DFT results

r2SCAN+rVV10 predicts that a neutral Sn-on-Au antisite in NiAuSn4 (space group P4/mmm) (24-atom cell) has a density of states N(E) averaged over approximately E_F ± 0.4 eV of 0.448 states/eV per atom. r2SCAN predicts that La4Pt3AuGe8 (space group Cm) (remark: doubtful) has a density of states N(E) averaged over approximately E_F ± 0.4 eV of 0.338 states/eV per atom. r2SCAN predicts that Si(Al) (next to 6 Al, 2 Cu and 6 Ni) in CoNi₃Cu₂Al₆ (space group Amm2) (1 in 12) has a density of states N(E) averaged over approximately E_F ± 0.4 eV of 0.358 states/eV per atom. OFR2 predicts that Sn substituting for In (site 2 of 3) in PtIn5 (space group Fmmm) (1 in 20) has a density of states N(E) averaged over approximately E_F ± 0.4 eV of 0.279 states/eV per atom. PBEsol predicts that Fe(Ru) in RuCuO₄ (space group Pnc2) (1 in 4) has a density of states N(E) averaged over approximately E_F ± 0.4 eV of 0.614 states/eV per atom, a near-E_F spin polarization of 3.90 %, a net spin magnetisation per cell of 1.433 μB and a largest local magnetic moment (spin contribution) of 1.627 μB. r2SCAN predicts that H(N) (site 4 of 4) in Hf₃Ti₄N₇ (space group R3̄m) (4.76% H) has a density of states N(E) averaged over approximately E_F ± 0.4 eV of 0.359 states/eV per atom. PBEsol gives Y₁₂AlSn₃ (space group P4/mmm) (+1.12% shear strain between [110] and [001]) a density of states N(E) averaged over approximately E_F ± 0.4 eV of 1.195 states/eV per atom, a strain-induced change in total energy of 0.404 meV atom⁻¹ and a shearing stress of 0.432 GPa. PBEsol gives Y₃Cu₂PdIn₃ (space group P6̄2m) a density of states N(E) averaged over approximately E_F ± 0.4 eV of 0.592 states/eV per atom, a G_H of 43.21 GPa, a Hill Young's modulus E_H of 111.9 GPa, an elastic tensor component C11 of 147.4 GPa, an elastic tensor component C12 of 52.48 GPa and an elastic tensor component C13 of 77.96 GPa. PBEsol predicts that Zr₃CoGe₂ (space group Pnma) has a density of states N(E) averaged over approximately E_F ± 0.4 eV of 0.729 states/eV per atom. r2SCAN gives V(Sn)⁰ (site 1 of 4) in Sn₂Si₃ (space group Cm) (30-atom cell) (remark: doubtful: a label or description may not fit the structure that was computed) a density of states N(E) averaged over approximately E_F ± 0.4 eV of 0.123 states/eV per atom. r2SCAN gives Ag(V) in VRh (space group P4/mmm) (1 in 16) a density of states N(E) averaged over approximately E_F ± 0.4 eV of 1.034 states/eV per atom. HISS gives a neutral Zr-on-Hf antisite (site 2 of 2) in Hf3Zr2S8Te2 (space group P-3m1) (45-atom cell) a density of states N(E) averaged over approximately E_F ± 0.4 eV of 0.158 states/eV per atom.